Compound	Space group	Functional	Result
TaAu6Sb	P4/mmm	TM	conventional cell volume (Z = 1) 145.0 Å³
CdZnHfSe<sub>4</sub>	No. 82	r2SCAN	conventional cell volume 393.8 Å³; number of atoms in the cell 14
L12 CrPt3	Pm-3m	r2SCANh	conventional cell volume (Z = 1) 59.12 Å³
MgTi<sub>2</sub>Ga	No. 119	PBEsol	conventional cell volume (Z = 2) 133.1 Å³
Ga<sub>2</sub>NP	No. 115	PET-MAD-S 1.6 (machine-learned potential)	conventional cell volume (Z = 1) 61.86 Å³
Sr<sub>8</sub>Sn<sub>3</sub>GeP<sub>8</sub>	No. 1	PET-OMat-S (machine-learned potential)	conventional cell volume 558.8 Å³; number of formula units Z 1
TaMoB<sub>2</sub>	No. 38	HSE06	conventional cell volume 85.27 Å³; number of atoms in the cell 8
rock-salt NpTe	-	PET-OMat-S (machine-learned potential)	conventional cell volume (8 atoms) 241.7 Å³; volume per atom 30.22 Å³
HfPo<sub>2</sub>	No. 164	r2SCAN+rVV10	conventional cell volume 99.33 Å³; number of atoms in the cell 3
LuYTi<sub>2</sub>O<sub>6</sub>	No. 123	r2SCAN	conventional cell volume (10 atoms) 114.1 Å³
Lu<sub>3</sub>Sb<sub>5</sub>O<sub>12</sub>	No. 217	PBEsol	conventional cell volume (Z = 4) 1197 Å³
Cu3AsSe4	P-43m	MACE-MPA-0 (machine-learned potential)	conventional cell volume 178.6 Å³; number of atoms in the cell 8
HfInS	No. 129	PBEsol	conventional cell volume (Z = 2) 116.4 Å³
Mg<sub>2</sub>ZnCd<sub>3</sub>Se<sub>3</sub>Te<sub>3</sub>	No. 8	PBEsol	conventional cell volume (24 atoms) 706.8 Å³
BaCuScS3	Cmcm	r2SCAN	conventional cell volume 513.6 Å³; number of atoms in the cell 24
NiCu<sub>3</sub>Ga<sub>2</sub>	No. 12	r2SCAN	conventional cell volume 295.7 Å³; number of formula units Z 4
Ti3Pt	Pm-3n	TM	conventional cell volume (8 atoms) 125.8 Å³
RbIrS<sub>2</sub>	No. 166	MACE-MPA-0 (machine-learned potential)	conventional cell volume (hexagonal axes, Z = 3) 305.5 Å³; volume per atom 25.46 Å³
WMo2O6	P42/mnm	r2SCAN+rVV10	conventional cell volume 196.1 Å³; number of atoms in the cell 18
Zr<sub>2</sub>GeSiO<sub>8</sub>	No. 12	PBEsol	conventional cell volume 256.9 Å³; number of formula units Z 2
In<sub>3</sub>AsSb<sub>2</sub>	No. 44	PET-OMAD-S (machine-learned potential)	conventional cell volume (Z = 2) 388.1 Å³
IrPtRh<sub>4</sub>Ni<sub>2</sub>Al<sub>8</sub>	No. 44	r2SCAN	conventional cell volume 419.4 Å³; number of formula units Z 2
RbCsAg3AuP2	Cm	optB86b-vdW	conventional cell volume (Z = 2) 508.9 Å³
Ta<sub>2</sub>WMoS<sub>8</sub>	No. 8	PBE+D3(BJ)	conventional cell volume (24 atoms) 433.4 Å³